[PW91] Al3P2As [P3m1]: volume of the conventional unit cell (Z = 1) = 130.3 Å³, volume per atom = 21.72 Å³
[PBEsol] Pb5S4Se [R-3m]: volume of the unit cell (hexagonal axes) = 786.4 Å³, number of formula units Z = 3
[r2SCAN+rVV10] Hf3Se4Te2 [P-3m1]: conventional cell volume (Z = 1) = 243.5 Å³
[PBEsol] Pd4V3Ta [Pmm2]: volume of the conventional unit cell (8 atoms) = 115.5 Å³
[r²SCAN] bridgmanite (MgSiO3): cell volume (Z = 4) = 162.4 Å³
[r²SCAN] LaPrNi8Ru2 [Pmmm]: unit-cell volume = 178.2 Å³, number of atoms in the cell = 12, volume per atom = 14.85 Å³
[r²SCAN] Mn3Ni4Ga [I4/mmm]: cell volume = 195.5 Å³, number of atoms in the cell = 16
[r2SCAN+U] Ba4ZnPu3O12 [P-1]: volume of the unit cell (Z = 1) = 319.4 Å³